First-principles data

Task: estimate the r2SCAN+rVV10 result for Mg2HgTe3 (Cc) (at 300 K).
Answer: heat-carrier mean free path (median) 75 nm, median speed of heat-carrying phonons 1.5 km/s and median τ of heat-carrying phonons 42 ps

Q: What does r2SCAN meta-GGA give for CsGeB3O7 (Pna21) (remark: signs depend on the cell's orientation)?
A: The piezoelectric strain constant d15 is -5.1 pC/N, the piezoelectric strain constant d24 is -2.2 pC/N, the piezoelectric strain constant d31 is -0.4 pC/N, the piezoelectric strain constant d32 is -2.2 pC/N and the piezoelectric strain constant d33 is 1.8 pC/N.

Task: estimate the r2SCAN+rVV10 shifted to the HSE06 gap result for Cs2TaCl4F2 (C2/m).
Answer: static refractive index n(0) 1.68, optical dielectric constant 2.82, real part of the complex refractive index at 589 nm 1.71, birefringence in the long-wavelength limit 0.078, birefringence at 589 nm 0.098 and direct-transition absorption onset at α = 1 × 10⁴ cm⁻¹ 2.83 eV

Task: estimate the r2SCAN meta-GGA result for intermetallic Sc3Ag2Ga4 (C2/m).
Answer: CIELAB lightness L* 76, CIE a* 0.00, CIELAB yellow-blue coordinate b* 3 and CIELAB chroma 3

Q: What does PBE0 give for W on Hf's site next to Y on Zr's site in HfZrO4 (Pc) (an ordered alloy)?
A: The binding energy for W(Hf)^2+ + Y(Zr)^- -> (W(Hf)–Y(Zr))^+ (energy cost of separating the pair) is 0.50 eV, the binding energy for W(Hf)^+ + Y(Zr)^- -> (W(Hf)–Y(Zr))^0 (energy cost of separating the pair) is 0.37 eV, the binding energy for W(Hf)^0 + Y(Zr)^- -> (W(Hf)–Y(Zr))^- (energy cost of separating the pair) is 0.11 eV, the binding energy for W(Hf)^- + Y(Zr)^- -> (W(Hf)–Y(Zr))^2- (energy cost of separating the pair) is -0.12 eV and the binding energy for W(Hf)^2- + Y(Zr)^- -> (W(Hf)–Y(Zr))^3- (energy cost of separating the pair) is -0.13 eV.

Task: estimate the r2SCAN meta-GGA result for ScSb on GaN(0001).
Answer: interfacial energy γ 0.18 J/m^2

Task: estimate the r2SCAN meta-GGA result for the scandium tantalum nitride Sc2Ta3N7 (C2/m).
Answer: formation energy -1.4 eV per atom

Task: estimate the r2SCAN meta-GGA result for the nickel tin silicide Ni5SnSi (P4/mmm).
Answer: atomic volume 12 Å3/atom

Task: estimate the r2SCAN meta-GGA result for CrCuO3SSr2 (P4/nmm) (at T = 300 K).
Answer: lattice thermal conductivity κL in the a direction 2.8 W m⁻¹ K⁻¹, lattice contribution to the b-axis thermal conductivity 2.8 W m⁻¹ K⁻¹ and lattice thermal conductivity along the c axis 1.3 W m⁻¹ K⁻¹

Q: What does r2SCAN+SOC give for ClTe (C2/m)?
A: The magnitude of the valence-band spin splitting is 0.00 meV, the linear spin-splitting coefficient for holes is 0.00 eV Å, the SOC-induced conduction-band spin splitting is 0.00 meV and the conduction-band spin-splitting constant α is 0.00 eV Å.

Q: What does r2SCAN+rVV10 shifted to the HSE06 gap give for the cesium platinum oxide Cs2PtO2 (I4/mmm)?
A: The direct-transition absorption onset at α = 1 × 10⁴ cm⁻¹ is 2.94 eV, the calculated absorption onset energy minus bandgap is 0.00 eV, the direct absorption coefficient at 589 nm is 0.00 per μm and the η_max of an ideal 0.5 μm thick solar cell (direct transitions only) is 2.0 %.

Q: What does HSE06+SOC give for anti-ReO3 Cu3N?
A: The electrical conductivity per relaxation time σ/τ of the undoped material at 600 K is 0.0040 ×10¹⁸ per Ω m s and the electrical conductivity per relaxation time σ/τ of the undoped material at 900 K is 0.10 ×10¹⁸ per Ω m s.

Q: What does r2SCAN+U give for Ba2ZrVO6 (I4/mmm)?
A: The E_above_hull is 38 meV atom⁻¹ and the ρ is 6.29 g/cm^3.

Q: What does r2SCAN+U+rVV10 give for the rubidium silver manganese chloride RbAg2MnCl8 (P-1)?
A: The magnetic moment per atom is 0.0 μB per atom.

Q: What does r2SCAN+rVV10 give for C4H8Br2CdN8 (P21/c)?
A: The average Cd Bader charge is 1.21 e, the average C Bader charge is 1.79 e, the average N Bader charge is -1.37 e, the average H Bader charge is 0.48 e and the average Br Bader charge is -0.63 e.

Task: estimate the r2SCAN meta-GGA result for the sodium ytterbium copper fluoride NaYbCu2F8 (I422).
Answer: Yb atomic magnetic moment μ(Yb) -0.95 μB, Cu atomic magnetic moment μ(Cu) 0.76 μB and F atomic magnetic moment μ(F) 0.05 μB

Q: What does HSE06 with r2SCAN's spin-orbit shift give for a MgAl2Se4/WSi2N4 heterobilayer?
A: The calculated Eg(WSi2N4) is 2.730 eV and the calculated Eg(MgAl2Se4) is 2.101 eV.

Task: estimate the r2SCAN+U+rVV10 result for the thallium silver manganese chloride Tl3AgMn2Cl9 (P-3m1).
Answer: electric field gradient Vzz at Ag -0.18 ×10²¹ V/m², EFG asymmetry (Ag) 0.00, electric field gradient Vzz at Mn 0.09 ×10²¹ V/m², EFG asymmetry (Mn) 0.00, magnitude of the Mn quadrupole coupling constant 0.756 MHz and highest pure quadrupole resonance frequency of manganese 0.227 MHz

Task: estimate the r2SCAN+SOC result for the lanthanum yttrium manganese germanide LaYMn4Ge4 (P4/mmm).
Answer: magnetic anisotropy energy density 0.61 MJ/m³ and E_MAE 0.18 meV per magnetic atom

Q: What does r2SCAN meta-GGA give for the palladium chromium oxide PdCr2O6 (Pnnm)?
A: The ρ is 5.52 g/cm^3, the decomposition energy ΔEd (compound minus competing phases) is 65 meV atom⁻¹ and the cohesive energy (E_coh) is 4.66 eV per atom.

Q: What does r2SCAN+U give for NiU3O10 (P-1) (at 300 K)?
A: The phonon thermal conductivity (κph) is 4.9 W m⁻¹ K⁻¹, the lattice thermal conductivity κ_pure of isotopically pure material is 4.9 W m⁻¹ K⁻¹, the phonon thermal conductivity for a grain size of 100 nm is 3.5 W m⁻¹ K⁻¹, the lattice thermal diffusivity (D_lat) is 2.1 mm²/s, the ρc_v is 2.30 MJ/(m³ K) and the heat-capacity-weighted anharmonic linewidth (% of frequency) is 2.1.

Task: estimate the PBEsol+D3(BJ) result for ordered GaSe0.25S0.75 (Cm).
Answer: formation energy -0.7 eV per atom

Q: What does DFT-LDA give for intermetallic AuIn (P63/mmc)?
A: The atomic volume is 21 Å3/atom.

Q: What does r2SCAN meta-GGA give for Ca4Al6O13 (I-43m) (at 300 K)?
A: The lattice thermal conductivity κ_pure of isotopically pure material is 6.8 W m⁻¹ K⁻¹, the ρc_v is 1.95 MJ/(m³ K), the heat-capacity-weighted anharmonic linewidth (% of frequency) is 1.5 and the percentage ratio of third-order to harmonic forces under classical thermal sampling is 14.

Task: estimate the r2SCAN meta-GGA result for Ba2O6PrSb (R-3).
Answer: electric field gradient Vzz at Ba 3.52 ×10²¹ V/m², EFG asymmetry (Ba) 0.00, magnitude of the Ba quadrupole coupling constant 20.1 MHz, highest pure quadrupole resonance frequency of barium 10.0 MHz, electric field gradient Vzz at Sb 0.21 ×10²¹ V/m² and EFG asymmetry (Sb) 0.00

Q: What does LDA+SOC give for Sb4Te3 (R-3m) (uniaxial [11-20] strain of -4.5%) (remark: doubtful: it relaxed to a cell whose proportions differ from the given one's by over 8%)?
A: The atomic volume is 30 Å3/atom.

Q: What does r2SCAN meta-GGA give for the rhodium tin silicide Rh5SnSi (P4/mmm)?
A: The intraband plasma frequency is 4.54 eV, the RMS Fermi velocity is 4.07 ×10⁵ m/s, the product of electrical resistivity ρ and carrier mean free path λ is 10.4 ×10⁻¹⁶ Ω m², the minimum plasma frequency is 4.45 eV, the max. plasma freq. is 4.59 eV and the resistivity–mean free path product along the best axis is 9.69 ×10⁻¹⁶ Ω m².

Q: What does r2SCAN meta-GGA give for Na3Pt9B5 (Cmcm)?
A: The real permittivity ε′ at 633 nm is -0.69 and the Im(ε) at 633 nm is 19.

Q: What does r2SCAN meta-GGA give for SeTe3Y (P4/nmm)?
A: The transport spin polarisation Pt (negative for minority spin) is 0.00 %, the ωp,min over all directions is 0.48 eV, the max. eigenvalue of the ωp tensor is 8.52 eV, the resistivity–mean free path product is 15.9 10⁻¹⁶ Ω m², the ρ × λ (best axis) is 10.6 10⁻¹⁶ Ω m² and the root-mean-square band velocity at EF is 14.42 10⁵ m/s.

Q: What does r2SCAN meta-GGA give for Co substituting for Ru in Hf2RuSi2 (C2/m) (1 in 6)?
A: The substitution energy is 0.5 eV.

Q: What does HSE06 hybrid DFT give for the C(Ti) defect in amorphous TiO (atomic ratio Ti:O = 33.3:66.7) (remark: this method failed its lab check; a learned potential made the glass; the carrier often lies away from the defect)?
A: The std. dev. of the +1/0 charge transition level (above VBM, over sites) is 0.24 eV, the std. dev. of the 0/-1 charge transition level (above VBM, over sites) is 0.20 eV and the std. dev. of the -1/-2 charge transition level (above VBM, over sites) is 0.08 eV.

Q: What does a dielectric-dependent hybrid+SOC give for the BaSn0.5Ti0.5O3/BaSnO3 heterojunction grown on BaSnO3(001)?
A: The valence-band offset (BaSn0.5Ti0.5O3 minus BaSnO3) is 0.345 eV, the calculated Eg(BaSn0.5Ti0.5O3) is 4.557 eV and the calculated Eg(BaSnO3) is 3.031 eV.